Calculated properties

With PBEsol, we obtain for Nb3Ni2Si (Fd-3m, #227) (compare: mixture) an electronic band gap from the PBE functional revised for solids (PBEsol) of 0.00 eV.